DFT results

With r²SCAN+rVV10 with HSE06 band edges, we obtain for a Zn interstitial in tungstenite (WS$_{2}$) (space group #194) (in the growth that favours it most) (remark: further charges may be stable) a formation energy E$_{f}$ of the defect with charge +2 for a Fermi level at the top of the valence band of 1.27 eV, a formation energy E$_{f}$ of the defect with charge +1 for a Fermi level at the top of the valence band of 1.77 eV and a formation energy E$_{f}$ of the defect with charge 0 for a Fermi level at the top of the valence band of 2.63 eV.

Calculations on trigonal Cr$_{2}$N (space group #162) with PBE+D3 yield a ΔE$_{f}$ of -0.44 eV per atom. When Cr2N (P-31m) is measured, the formation enthalpy is -31 kcal/mol (hexagonal close-packed, N superlattice, 298 K).

Calculations on cubic InMn$_{4}$Hf (space group #216) with r2SCAN meta-GGA yield a shear modulus of elasticity of 66.1 GPa, a modulus of elasticity in tension of 147 GPa, a transverse contraction ratio of 0.11, a mass per unit volume of 8.84 g/cm^3, a bulk modulus B of 62.9 GPa and a universal anisotropy index A^U of 0.16.

With DFT (PBEsol), we obtain for monoclinic Zn$_{2}$SrGe$_{2}$ (space group #12) a ΔE$_{f}$ of -0.40 eV per atom.

Calculations on monoclinic Ga$_{2}$As$_{2}$Se$_{3}$Te$_{3}$ (space group #10) (+1% uniaxial strain along [010], other dimensions held) with r²SCAN+SOC yield a mean density of states in a window of roughly ±0.2 eV centred on E$_{F}$ of 0.320 states/eV per atom.

Calculations on rhombohedral GeF$_{3}$ (space group #148) with HSE06 hybrid DFT yield a calculated lowest direct bandgap of 5.95 eV and a calculated E$_{g}$ (with SOC) of 5.76 eV.

Calculations on orthorhombic CsPrS$_{2}$O$_{8}$ (space group #52) with r2SCAN meta-GGA yield a u$_{rms}$(S) along a at 298 K of 0.096 Å, an rms displacement of S along the b axis at 298 K of 0.114 Å, a root-mean-square displacement of sulfur along the c axis at 298 K of 0.089 Å, a u$_{rms}$(O) along a at 298 K of 0.124 Å, an rms displacement of O along the b axis at 298 K of 0.133 Å and a root-mean-square displacement of oxygen along the c axis at 298 K of 0.114 Å.

Calculations on Pmmn Cu3Al(100) on Fm-3m NiSi2(111) with r²SCAN+rVV10 yield an interface separation energy of 2.41 J/m2, a minimum interfacial distance of 2.23 Å and a contact potential of 0.287 eV.

With r2SCAN meta-GGA, we obtain for monoclinic Rh$_{6}$La$_{2}$Sb (space group #12) a bulk modulus K of 144 GPa.

Calculations on monoclinic NH$_{4}$Co(HCO$_{2}$)Cl$_{2}$ (space group #15) with r²SCAN+U+rVV10 and HSE06 yield a maximum polar LO phonon wavenumber of 3421 1/cm.

With r²SCAN with HSE06 band edges, we obtain for substitutional Cl on the O site in tetragonal NbDyO$_{4}$ a number of unpaired electrons per defect of charge +1 of 0.00, a number of unpaired electrons per defect of charge 0 of 1 and a number of unpaired electrons per defect of charge -1 of 0.00.

With r²SCAN+D3(BJ)-ATM, we obtain for monoclinic HfZn$_{2}$O$_{4}$ (space group #12) (+1% biaxial strain in the (010) plane) an energy difference ΔE with respect to the unstrained lattice of 1.767 meV per atom and a mean in-plane normal stress in the tension-positive convention of 2.261 GPa.